Compound	Space group	Method	Result
CrZn3As2Cl2	Cmm2	MACE-MPA-0 (machine-learned potential)	unit cell volume (16 atoms) 340.6 Å³
LiAgCl3	R3c, no. 161	DFT-PBE	unit cell volume (hexagonal axes, 30 atoms) 652.0 Å³; volume per atom 21.73 Å³
Be12Fe	I4/mmm, no. 139	DFT-PBE	unit cell volume (Z = 2) 210.8 Å³; volume per atom 8.106 Å³
TlRuO4	P2/c, no. 13	DFT-HSE06	unit cell volume (12 atoms) 147.5 Å³